Task: estimate the PBEsol result for cadmium diarsenide (CdAs2) in No. 98.
Answer: unit cell volume (Z = 4) 296.0 Å³ and volume per atom 24.67 Å³

Q: What does PET-OMat-S (machine-learned potential) give for Cs2AlGaS4 in No. 5?
A: The cell volume is 524.6 Å³ and the number of formula units Z is 2.

Task: estimate the r²SCAN result for Ti3ZnGa4 in Pmna.
Answer: cell volume 246.7 Å³, number of atoms in the cell 16 and volume per atom 15.42 Å³

Task: estimate the r2SCAN+U result for NaNiFeF7 in No. 15.
Answer: conventional cell volume 538.4 Å³ and number of formula units Z 4

Task: estimate the MACE-MPA-0 (machine-learned potential) result for Ti3V3MoCo in No. 69.
Answer: cell volume V 910.6 Å³ and number of formula units Z 8

Q: What does r²SCAN give for SrZn2N2 in No. 164?
A: The volume of the unit cell (Z = 1) is 67.20 Å³.

Q: What does PBEsol give for dimolybdenum carbide (Mo2C) in No. 60?
A: The unit cell volume is 146.6 Å³, the number of atoms in the cell is 12 and the volume per atom is 12.22 Å³.

Task: estimate the r2SCAN+rVV10 result for BaLaPd2Sb2 in No. 164.
Answer: cell volume V 164.9 Å³ and number of atoms in the cell 6

Task: estimate the PET-OMAD-S (machine-learned potential) result for TaNb2VO10 in Pm.
Answer: unit cell volume 184.0 Å³ and number of atoms in the cell 14

Q: What does revTPSS give for tungsten tetrachloride (WCl4) in No. 12?
A: The unit-cell volume is 659.2 Å³ and the number of formula units Z is 4.

Q: What does r²SCAN give for ScReB4 in Cmmm?
A: The volume of the unit cell is 231.6 Å³ and the number of atoms in the cell is 24.

Q: What does optB88-vdW give for TiTaSe2Te2 in No. 6 (remark: doubtful: it relaxed to a cell whose proportions differ from the given one's by over 8%)?
A: The unit cell volume (Z = 1) is 156.9 Å³.

Task: estimate the vdW-DF2 result for LaYSbN2 in No. 107.
Answer: unit cell volume (Z = 2) 238.1 Å³

Task: estimate the PET-OMAD-S (machine-learned potential) result for scheelite-type lead molybdate.
Answer: cell volume V 353.5 Å³, number of formula units Z 4 and volume per atom 14.73 Å³

Q: What does HSE12s give for CaLa2SnN in No. 123?
A: The unit-cell volume is 128.1 Å³, the number of formula units Z is 1 and the volume per atom is 25.63 Å³.

Q: What does r²SCAN give for Sc8SbTe3 in No. 6?
A: The unit-cell volume is 857.9 Å³ and the number of atoms in the cell is 36.

Q: What does HSE06 give for LaGa2Cu3O6 in No. 12?
A: The conventional cell volume (24 atoms) is 312.1 Å³ and the volume per atom is 13.00 Å³.

Task: estimate the r2SCAN+rVV10 result for lithium molybdenum selenide (LiMo3Se3) in No. 74.
Answer: unit-cell volume (Z = 4) 571.5 Å³

Task: estimate the PET-OMAD-S (machine-learned potential) result for CsCl-type InLa in No. 221.
Answer: volume of the unit cell (2 atoms) 58.54 Å³

Q: What does CHGNet 0.3.0 (machine-learned potential) give for L10 PdFe in P4/mmm (remark: doubtful: it relaxed to a cell whose proportions differ from the given one's by over 8%)?
A: The unit cell volume is 27.73 Å³ and the number of atoms in the cell is 2.

Q: What does r²SCAN give for CdZn3Ti2O8 in No. 5?
A: The conventional cell volume is 322.8 Å³ and the number of formula units Z is 2.

Q: What does r2SCAN+rVV10 give for TlAgPbCl4 in No. 11?
A: The unit cell volume (14 atoms) is 379.8 Å³.

Task: estimate the r²SCAN result for Pb2SnS2Se in No. 156.
Answer: unit cell volume (6 atoms) 161.2 Å³ and volume per atom 26.87 Å³

Task: estimate the PET-OMAD-S (machine-learned potential) result for Hf2WMoSi8 in No. 35.
Answer: unit cell volume 349.6 Å³, number of atoms in the cell 24 and volume per atom 14.57 Å³